Computed values

crystal & space group & system & theory & remark & result \\
\hline
cubic magnesium cobalt vanadium oxide MgCo$_{3}$V$_{4}$O$_{12}$ & Im$\bar{3}$, #204 & - & r2SCAN meta-GGA & - & volume 9.7 Å³/atom \\
Ba3Pd2Sn4 & C2/m & - & r2SCAN meta-GGA & - & calculated band gap 0.00 eV \\
L21 Co$_{2}$FeAl & - & Ag dopant on an Al site, 1 of 8 replaced & r2SCAN meta-GGA & - & density of states within about 0.4 eV of the Fermi level 0.377 states/eV per atom; spin polarisation near the Fermi level -13.81 %; net spin moment of the cell 43.3 μB; largest spin moment on one atom 2.951 μB \\
L12 TaRh$_{3}$ & - & (100)-oriented surface, top layer a half layer of Rh, then TaRh & r2SCAN meta-GGA & - & outer atoms move out from slab middle (Rh) -0.24 Å \\
triclinic Cr(NH$_{3}$)$_{3}$Br$_{3}$ & P$\bar{1}$, #2 & - & r2SCAN+U+rVV10 & - & Curie Weiss temperature -0.063 K \\
orthorhombic calcium aluminum phosphide Ca$_{5}$Al$_{2}$P$_{6}$ & Pbam, #55 & T = 300 K & r2SCAN meta-GGA & - & frequency below which heat is carried (50%) 71 cm-1; frequency below which heat is carried (90%) 183 cm-1 \\
Eu6ClF13 & P3 & - & r2SCAN meta-GGA & - & volume 16.4 Å³/atom \\
orthorhombic Hf$_{4}$Ti$_{4}$BiAsSb$_{2}$ & Amm2, #38 & - & HSE06 hybrid DFT & - & formation energy -0.59 eV/atom \\
SiP & R-3m & - & r2SCAN+SOC & The undoped crystal's own electrons and holes change the coefficient by 10 μV/K or more up to 10¹⁸ per cm³ at 600 K and up to 10¹⁹ at 900 K, and the second set's often at heavier doping and lower temperature too. Those values hang on the gap, and on giving electrons and holes the same relaxation time. r2SCAN usually makes a gap too narrow. HSE06 gives these bands a gap of 1.09 eV & undoped conductivity over relaxation time (600 K) 0.011 ×10¹⁸ per Ω m s; undoped conductivity over relaxation time (900 K) 0.20 ×10¹⁸ per Ω m s \\
rhombohedral ordered SnS$_{0.25}$Se$_{0.25}$Te$_{0.5}$ & R$\bar{3}$m, #166 & - & PET-MAD-S 1.6 (machine-learned potential) & - & volume 29.2 Å³/atom \\
tetragonal Li$_{2}$CuSbS$_{4}$ & I$\bar{4}$, #82 & - & HSE06 hybrid DFT & doubtful: it includes the strain energy of another functional's geometry & energy of mixing from Cu3SbS4 and Li3SbS4 in the I-42m structure -2.865 meV/atom \\
monoclinic radium vanadium fluoride RaVF$_{6}$ & C2/m, #12 & - & r2SCAN+U & - & mean Bader basin volume (Ra) 26.4 Å³; mean Bader basin volume (V) 6.4 Å³; mean Bader basin volume (F) 14.4 Å³ \\
monolayer WSe2 on Sb(0001) & - & - & r2SCAN+rVV10 & - & unrelaxed work of separation 0.258 J/m²; spacing 3.53 Å; work function of the contact 4.21 eV; change of vacuum level on adding the sheet -0.0903 eV \\
PuWN3 & R3c & - & r2SCAN meta-GGA & - & formation energy -1.06 eV/atom \\
Ta$_{0.7}$La$_{0.3}$O$_{2.2}$/GaN gate stack & - & - & r2SCAN meta-GGA & a learned potential made the glass & insulator density 7.265 g/cm³; insulator's optical permittivity 4.108 \\
Ag2GeSeS2 & Cmc21 & - & r2SCAN meta-GGA & - & bulk over shear modulus 3.95; longitudinal sound speed 3.79 km/s; transverse sound speed 1.65 km/s; mean sound speed 1.86 km/s; Debye temperature 194 K; minimum lattice thermal conductivity 0.48 W/(m K) \\